[GGA-PBEsol] BaNi4Sr [Immm, orthorhombic]: volume of the conventional unit cell = 240.2 Å³, number of formula units Z = 2